First-principles data

We ran r2SCAN on the (102) surface plane of alpha-Zr₅Si₄ and found that its electron work function is 3.81 eV.
We ran r2SCAN on the (110) surface of A15 Ti3Ir (Pm-3n) (ending in Ti over Ir) and found that its electron work function is 3.79 eV.